Within r2SCAN+rVV10, Ag3NbTe2Se2 (Cmm2) (at 300 K) is found to have a frequency below which heat is carried (50%) of 19 cm-1 and a frequency below which heat is carried (90%) of 46 cm-1.